Compound & Space group & Theory & Remark & Result \\
\hline
B₂Ir₃Mn₂Pt₃ & P4mm & DFT (PBE) & - & cell volume 142.5 Å³; number of atoms in the cell 10; volume per atom 14.25 Å³ \\
Y2CrMnO6 & P21/c & r2SCAN meta-GGA & not the ground state & volume of the conventional unit cell 221.4 Å³; number of atoms in the cell 20 \\
F₃La & Pmmn & r2SCAN meta-GGA & - & cell volume (8 atoms) 101.4 Å³ \\
ordered LuBr₂.₅Cl₀.₅ & Pnc2 & r2SCAN meta-GGA & - & cell volume V (16 atoms) 522.2 Å³ \\
Rh2O3(II)-type In₂O₃ & - & r2SCAN+rVV10 & - & conventional cell volume 244.7 Å³; number of formula units Z 4 \\
ordered Sb₂Se₀.₇₅S₂.₂₅ & P1̄ & HSE06+D3 & - & conventional cell volume 943.2 Å³; number of atoms in the cell 40 \\
F₃K₃NbO₃Tl & P4mm & r2SCAN+rVV10 & - & cell volume V 373.1 Å³; number of atoms in the cell 22; volume per atom 16.96 Å³ \\
KMnVTe3 & P21/m & r2SCAN+rVV10 & - & cell volume 355.1 Å³; number of formula units Z 2 \\